Calculated properties

MgRu [P4/mmm, No. 123]
functional: PET-OMAD-S (machine-learned potential)
unit-cell volume: 29.99 Å³
number of formula units Z: 1

Fe2Ni [Fm-3m, No. 225]
functional: SevenNet-0 (machine-learned potential)
unit cell volume: 159.7 Å³
number of atoms in the cell: 12

Cr3Si [Pm-3n]
functional: DFT (PBEsol)
cell volume (Z = 2): 88.96 Å³
volume per atom: 11.12 Å³

STe4Zn5 [P3m1, No. 156]
functional: r2SCAN+rVV10
conventional cell volume (20 atoms): 526.6 Å³